DFT results

Task: estimate the DFT (PBEsol) result for Ba3Sc4O9 (R-3).
Answer: unit cell volume (hexagonal axes, Z = 3) 680.3 Å³

Q: What does r2SCAN meta-GGA give for AgGaGe2AsP3 (P1)?
A: The unit cell volume is 170.6 Å³ and the number of formula units Z is 1.

Task: estimate the PET-OMat (a learned potential that was trained on PBE), at its own relaxed structure and not DFT's result for Co2Si (Pnma).
Answer: cell volume V (12 atoms) 127.8 Å³ and volume per atom 10.65 Å³

Task: estimate the r2SCAN meta-GGA result for hexagonal LaRhPb (No. 189).
Answer: unit cell volume 216.1 Å³ and number of atoms in the cell 9

Q: What does r2SCAN+rVV10 give for NaScTeSe (P3m1)?
A: The unit-cell volume is 204.8 Å³ and the number of atoms in the cell is 8.

Task: estimate the DFT-LDA result for cubic ordered RbTa0.5Nb0.5O3 (No. 225).
Answer: unit cell volume 510.2 Å³ and number of atoms in the cell 40

Q: What does r2SCANh give for C14 Laves phase TiCr2?
A: The unit cell volume (12 atoms) is 159.8 Å³.

Q: What does HSE06 hybrid DFT give for hexagonal CmCl3 (No. 176)?
A: The unit cell volume is 201.9 Å³ and the number of atoms in the cell is 8.

Task: estimate the r2SCAN meta-GGA result for tetragonal ThAsSe (No. 129).
Answer: unit cell volume 146.6 Å³, number of formula units Z 2 and volume per atom 24.43 Å³

Task: estimate the DFT (PBEsol) result for Y3Sc2GaN6 (P4/mmm).
Answer: cell volume V (12 atoms) 152.3 Å³

Q: What does r2SCAN meta-GGA give for rhombohedral Rh3TlInSe2 (No. 166)?
A: The volume of the unit cell (hexagonal axes, 21 atoms) is 403.4 Å³.

Task: estimate the HSE06 hybrid DFT result for thortveitite-type scandium digermanate.
Answer: unit cell volume (Z = 2) 274.0 Å³ and volume per atom 12.45 Å³

Q: What does CHGNet 0.3.0 (machine-learned potential) give for Sr4Cr3O10 (I4/mmm) (remark: not the ground state)?
A: The volume of the unit cell (34 atoms) is 426.1 Å³.

Q: What does MACE-MPA-0 (machine-learned potential) give for orthorhombic Cd2MnSeTe2 (No. 44)?
A: The volume of the unit cell (12 atoms) is 396.3 Å³.

Q: What does r2SCAN+rVV10 give for orthorhombic Ni2AgAl3 (No. 65)?
A: The unit-cell volume (Z = 2) is 156.5 Å³.

Q: What does rVV10 give for orthorhombic Mg2ZnSn5O8 (No. 25)?
A: The unit cell volume (Z = 1) is 277.0 Å³ and the volume per atom is 17.32 Å³.